Ca2SiSe2S2 (Cc) was studied in r²SCANh (remark: doubtful: it includes the strain energy of another functional's geometry), where its formation energy referenced to the Ama2 phases of Ca<sub>2</sub>SiS<sub>4</sub> and Ca<sub>2</sub>SiSe<sub>4</sub> equals -8.255 meV per atom.